Simulation summary

With HISS, we obtain for the PdRhScMg(110) surface (F-43m) (8.9 Å film) a work function of 4.0 eV.
With DFT-PBEsol, we obtain for Be3Cd3SeTe5 (P3m1) a density of 5.561 g/cm³, a mean distance to the nearest neighbour of 2.505 Å, a lattice constant a of 4.193 Å, a lattice constant c of 21.20 Å and a mean distance from the Cd site to its 4 nearest neighbours of 2.719 Å.
With DFT-r2SCAN, we obtain for Ga4NbTi5 (P4/mmm) an absorption of a small sphere in water (400 to 700 nm) of 14 μm²/μm³ and an absorption of a small sphere in water (700 to 1350 nm) of 4.1 μm²/μm³.
With r2SCAN+rVV10, we obtain for K7O2ICl2 (I4/mmm) an electrons per atom (filled shells, Cl 3p) of 5.8 and a band centre from the valence band top (filled shells, Cl 3p) of -4.41 eV.
Calculations on Co2Si (001) on GaSb (110) with r2SCAN+rVV10 (remark: this method failed a lab check: work of separation) yield a work of separation of 2.29 J/m².
Calculations on AlTiMg2 (P4/mmm) with MACE-MPA-0 (machine-learned potential) yield an elastic constant C44 of 67.01 GPa and a Poisson's ratio (Hill average) of 0.214.
Calculations on cubic CdS (110) on CdTe (110) with r2SCAN+rVV10 yield a work of separation of 0.27 J/m², a shortest distance across of 2.54 Å and an interface dipole of 0.49 eV.
Calculations on the CrCaTeO6(10-12) surface (P-31c) with DFT-r2SCAN yield a work function of 5.8 eV.
With r2SCAN+rVV10, we obtain for U2PaK2Se6 (C2/m) an energy above hull of 32 meV/atom, a cohesive energy of 4.98 eV/atom, a density of 5.87 g/cm³ and a formation energy with spin-orbit coupling of -1.605 eV/atom.
Calculations on RuAsP (P2/m) with DFT-r2SCAN yield a vibrational free energy (50 K) of 47 meV/atom, a vibrational free energy (100 K) of 46 meV/atom, a vibrational free energy (200 K) of 35 meV/atom, a vibrational free energy (298 K) of 16 meV/atom, a vibrational free energy (600 K) of -85 meV/atom and a vibrational free energy (1000 K) of -277 meV/atom.
Calculations on P replacing Se (PSe) in Nb2Se9 (P-1) (site 2i at 0.08 0.84 0.17, in the growth that favours it most) with r2SCAN+rVV10 with HSE06 band edges yield a formation energy with Fermi level in mid gap of 1.01 eV.
Calculations on CePO4 (P21/c) with DFT-HSE06 yield a theoretical least direct gap of 4.64 eV.
Calculations on Ca3Ce2PuN6 (C2/m) with DFT-r2SCAN yield a volume of 16 Å³ per atom.
Calculations on ZnIr2Ba3 (P21/c) with DFT-r2SCAN yield a resistivity times mean free path along worst axis of 130 ×10⁻¹⁶ Ω m².
With DFT-r2SCAN, we obtain for Al2GaLa8 (C2/m) (remark: metallic, and in good metals electrons carry most of the heat) a bulk over shear modulus of 2.86, a longitudinal sound speed of 3.07 km/s, a transverse sound speed of 1.50 km/s, a mean sound speed of 1.69 km/s, a Debye temperature of 159 K and a minimum lattice thermal conductivity of 0.34 W/(m K).
With r2SCAN+rVV10, we obtain for Co2HfTe3 (P21/m) a net magnetic moment of 0.0 μB per atom.
Calculations on BiAl5P4 (Amm2) with r2SCAN+rVV10 yield a volume of 21 Å³ per atom.
Calculations on the (110) surface of MgNi2O4 (I41/a) (ending in half a plane of Mg over O, from the bulk band edges) with DFT-r2SCAN yield a surface ionization energy of 5.1 eV.
With HSE06 + spin-orbit coupling, we obtain for the Ge–Hg0.25Zn0.5Cd0.25S heterointerface, (110) orientation, at the in-plane lattice constant of Ge a hole barrier from the first layer into the second of 1.773 eV, a theoretical first layer's gap of 0.716 eV and a theoretical second layer's gap of 2.002 eV.
Calculations on CoPt (100) on Nb (110) with r2SCAN+rVV10 yield a work of separation of 5.28 J/m², a shortest distance across of 2.63 Å and a contact potential of 0.04 eV.
With r2SCAN+rVV10, we obtain for TcNaCsCl6 (P-31c) an energy above hull of 74 meV/atom, a cohesive energy of 3.44 eV/atom and a density of 2.64 g/cm³.
Calculations on double perovskite PtCoLa2O6 (at 300 K) with r2SCAN+U yield a lattice thermal conductivity of 4.7 W/(m K), an isotopically pure lattice thermal conductivity of 4.7 W/(m K), a lattice thermal conductivity in 100 nm grains of 3.2 W/(m K), a lattice thermal diffusivity of 1.7 mm²/s, an isochoric heat capacity of 2.68 MJ/(m³ K) and a heat capacity weighted anharmonic linewidth percent of frequency of 2.4.
With r2SCAN+rVV10, we obtain for C14H22Cd2N6O12 (P-1) a mean electron effective mass of 29.00 electron masses.
With r2SCAN+U, we obtain for RhFeF6 (R-3) a magnetisation of 0.60 T.